Simulation summary

CsF3Ge (R3m) | r²SCAN | conventional cell volume (hexagonal axes, 15 atoms) 319.1 Å³
Nb5C4N (C2/m) | r²SCAN | conventional cell volume 223.4 Å³ | number of atoms in the cell 20
CuAgTa2O6 (R32) | PBE | unit cell volume (hexagonal axes, Z = 3) 351.5 Å³ | volume per atom 11.72 Å³
S5TeTiW2 (Cm) | GFN1-xTB (tight binding) (remark: doubtful: it relaxed to a cell whose proportions differ from the given one's by over 8%) | unit-cell volume (Z = 2) 310.3 Å³ | volume per atom 17.24 Å³